C6H16Cl2N12O [Cmc21] by r²SCAN+rVV10 → energy of formation -0.40 eV per atom
Ni5RuRh4 [C2/m] by DFT-r2SCAN → volume 12.3 Å³ per atom
SnO2 [Pnma] by DFT-PBEsol → computed smallest direct gap 1.180 eV [measured: SnO2 (P42/mnm): band gap = 3.6 eV (n-type)]
La3BiS6 [R-3] by r²SCAN+rVV10 → elastic constant (C15) 2.4 GPa
TlTaTi<sub>2</sub> [Fm-3m] by DFT-r2SCAN → density 10.96 g/cm³, energy above competing phases 143 meV/atom, cohesive energy 4.76 eV/atom, states at Fermi level 0.85 per eV per atom
4H-SiC [P63mc], +4.5% shear strain between [0001] and [1-100] by DFT (LDA) → energy relative to the unstrained cell 10.38 meV/atom, shear stress 7.216 GPa
MgScGaO4 [Imma], Mg on Sc's site, in the growth that favours it most by r²SCAN with HSE06 band edges (remark: further charges may be stable) → formation energy with Fermi level at valence band top (charge -1) 2.36 eV
V3N [C2221], spin-orbit: if heavy by r²SCAN with the coupling to phonons → Sommerfeld coefficient γ in r2SCAN, with any correction for spin-orbit coupling 8.11 mJ/(mol K²)
ZnRh<sub>2</sub> [Cm] by DFT-r2SCAN → interband ε2 (0.5 eV) 121, interband ε2 (0.75 eV) 85, interband ε2 (1 eV) 67, interband ε2 (1.25 eV) 51, interband ε2 (1.5 eV) 40, interband ε2 (2 eV) 27
Sn<sub>2</sub>Al<sub>2</sub>Au<sub>7</sub> [P-1] by DFT-r2SCAN → states at the Fermi level 0.32 per eV per atom
In<sub>3</sub>Pd<sub>4</sub>Sr<sub>2</sub>Sb [P-4m2], 121Sb nuclear gamma resonance (NGR) spectrum by DFT-r2SCAN → isomer shift against InSb (Sb) 0.67 mm/s, quadrupole coupling (Sb) 5.90 mm/s, field gradient Vzz (Sb) -13.4 ×10²¹ V/m², field gradient's asymmetry (Sb) 0.00
Ga<sub>2</sub>AgAsS<sub>2</sub> [P-4m2] by HSEsol → computed least direct gap 1.25 eV, density 4.98 g/cm³, energy above competing phases 39 meV/atom